DFT results

compound & space group & theory & valence spin splitting [meV] & valence spin splitting coefficient α [eV Å] & conduction spin splitting [meV] & conduction spin splitting coefficient α [eV Å] \\
\hline
AsBF$_{10}$Sr & Pnma, orthorhombic & r2SCAN with spin–orbit coupling & 0.00 & 0.00 & 0.00 & 0.00 \\